Calculated properties

Task: estimate the DFT-PBEsol result for α-lithium nitride.
Answer: unit cell volume 43.42 Å³, number of formula units Z 1 and volume per atom 10.86 Å³

Task: estimate the PET-OMAD-S (machine-learned potential) result for MoWO6 (Imma).
Answer: cell volume 446.4 Å³, number of formula units Z 4 and volume per atom 13.95 Å³